Q: What does r²SCAN+rVV10 with HSE06 band edges give for an I_Te center in tetragonal BeHgTe₂ in I-42d (at the chemical potential limit most favorable to the defect)?
A: The formation energy for E_F in the middle of the band gap is 1.19 eV.

Q: What does r²SCAN+U give for triclinic V₄O₃F₉ in P1?
A: The energy above the hull (EAH) is 16 meV atom⁻¹ and the density is 3.50 g/cm3.

Task: estimate the r²SCAN+rVV10 result for Sr3CaN2 in C2/m.
Answer: mean Sr Bader volume 32.0 Å³, mean Ca Bader volume 26.7 Å³ and mean N Bader volume 22.5 Å³

Task: estimate the HSE06 result for orthorhombic CuGd₂RbS₄ in Cmcm.
Answer: theoretical band gap 1.96 eV

Task: estimate the r²SCAN+rVV10 result for rhombohedral CuPmPBr in R-3m.
Answer: conduction-band density-of-states effective mass 1.7 m₀, effective density of states in the conduction band at 300 K 5.7e+19 cm⁻³, splitting between the lowest and second-lowest conduction bands 0.79 eV, hole effective mass m_h* 2.0 m₀, hole density-of-states effective mass 3.6 m₀ and effective valence band density of states (300 K) 1.7e+20 cm⁻³

Q: What does r²SCAN give for tetragonal Ta₂AcRb₂O₇ in I4/mmm?
A: The ε_2 at 3 eV excluding the intraband (Drude) term is 0.01 and the ε_2 at 5 eV excluding the intraband (Drude) term is 0.34.

Q: What does r²SCAN give for a dilute Ni solute in A15 Mo3Ge in Pm-3n (remark: it replaces Ge; with a chemical potential of -0.62 eV for the replaced atom)?
A: The solution enthalpy referenced to the pure solute element is -0.11 eV.

Q: What does r²SCAN give for tetragonal TaBa₂O₄ in I4/mmm (pressurized to 4 GPa) (remark: without LO-TO splitting)?
A: The highest phonon wavenumber at q = 0 (without LO–TO splitting) is 578 1/cm.

Q: What does r²SCAN with spin–orbit coupling give for orthorhombic HfZnBa₂Se₅ in Cmc2₁?
A: The r2SCAN-calculated gap including spin-orbit effects is 0.91 eV.

Task: estimate the r²SCAN result for Ti3SnC in Cmcm.
Answer: reflectance trough wavelength 620 nm and minimum reflectance of the dip 44 %

Task: estimate the r²SCAN result for hexagonal Au₂Nb in P6/mmm.
Answer: ΔH_f -0.16 eV/atom

Task: estimate the r²SCAN+U result for tetragonal Ti₂Cu₂Eu₂Ba₂O₁₁ in P4/mmm.
Answer: zz component of the Ba electric-field-gradient tensor in its principal axis system 5.59 ×10²¹ V/m², (V_xx − V_yy)/V_zz at the Ba site 0.00, Ba quadrupolar coupling constant C_Q (absolute value) 31.9 MHz, max. NQR freq. (Ba) 16.0 MHz, zz component of the Cu electric-field-gradient tensor in its principal axis system -12.1 ×10²¹ V/m² and (V_xx − V_yy)/V_zz at the Cu site 0.02